Computed values

crystal, space group, theory, result
ZnPd7P2Te2, I4/mmm, r2SCAN, resistivity times mean free path along worst axis 30.2 ×10⁻¹⁶ Ω m²
Co5Pt, Cmmm, r2SCAN, resistivity times mean free path along worst axis 8.60 ×10⁻¹⁶ Ω m²; spin polarisation of current 41 %
Zr3LaN4, P6_3/mmc, r2SCAN, resistivity times mean free path along worst axis 14.6 ×10⁻¹⁶ Ω m²
In4Au4La3, Immm, r2SCAN, resistivity times mean free path along worst axis 30.1 ×10⁻¹⁶ Ω m²